Calculated properties

formula  space group  case  method  PBEsol frequency of the lowest zone-center optical mode (imaginary given as negative) [cm-1]  highest zone-centre vibrational frequency in PBEsol neglecting LO–TO splitting [cm-1]  lowest cell-doubling zone-boundary phonon frequency from PBEsol (imaginary frequencies given as negative) [cm-1]  most negative phonon frequency (PBEsol, 0 if no imaginary modes) [cm-1]  maximum lattice vibrational frequency at the PBEsol level [cm-1]  ⟨ωph⟩ from PBEsol [cm-1]
Nb5B2P  I4/mcm  -  PBEsol, harmonic  176  595  118  0  601  310
HfAuGa  P-6m2  element: Au  PBEsol, harmonic  84  228  54  0  241  131